* CsNiFeF$_{6}$ (Imma): HSE06 hybrid DFT cutoff MFP giving half of the total lattice thermal conductivity at 300 K by the BTE with the HSE06 hybrid functional 1.5 nm, 4ph share of the total scattering rate of heat-carrying phonons at 300 K (HSE06 phonon BTE) 22.3 %
* MgScO(BO$_{3}$) (Pnma): HSE06 hybrid DFT cutoff MFP giving half of the total lattice thermal conductivity at 300 K by the BTE with the HSE06 hybrid functional 18.1 nm, HSE06-BTE average κ$_{lat}$ at 300 K with no isotope scattering 5.38 W/(m K), 4ph share of the total scattering rate of heat-carrying phonons at 300 K (HSE06 phonon BTE) 13.5 %
* Mg$_{2}$InCr$_{3}$S$_{8}$ (R-3m): HSE06 hybrid DFT cutoff MFP giving half of the total lattice thermal conductivity at 300 K by the BTE with the HSE06 hybrid functional 137.9 nm, 4ph share of the total scattering rate of heat-carrying phonons at 300 K (HSE06 phonon BTE) 4.7 %